Simulation summary

## As1 Cl8 Ga1 (#81)
r2SCAN+D4 results
calculated density: 2.57 g cm⁻³
ΔE vs. competing phases: -18 meV/atom

## Ce1 Co1 In5 (#123)
r²SCAN results
calculated density: 7.98 g cm⁻³
ΔE vs. competing phases: -3 meV/atom
cohesive energy of the solid: 3.29 eV per atom
total density of states (TDOS) at EF: 0.47 per eV per atom

## Mg1 Ni1 (#221)
r²SCAN results
calculated density: 5.02 g cm⁻³
ΔE vs. competing phases: 54 meV/atom
cohesive energy of the solid: 3.27 eV per atom
total density of states (TDOS) at EF: 0.31 per eV per atom

## Co5 Th1 (#191)
r²SCAN results
calculated density: 10.31 g cm⁻³
cohesive energy of the solid: 4.96 eV per atom

## Ac1 Ge1 Mn2 N1 (#63)
r²SCAN results
calculated density: 7.91 g cm⁻³
cohesive energy of the solid: 4.56 eV per atom

## Ba2HfSe4 (I4/mmm)
r²SCAN results
calculated density: 5.84 g cm⁻³
cohesive energy of the solid: 4.97 eV per atom

## Ba8Co8O23 (Cm)
r2SCAN+U results
calculated density: 6.18 g cm⁻³
ΔE vs. competing phases: 20 meV/atom

## F6 Pb1 Zn1 (#148)
r²SCAN results
calculated density: 5.81 g cm⁻³
ΔE vs. competing phases: -32 meV/atom
cohesive energy of the solid: 3.49 eV per atom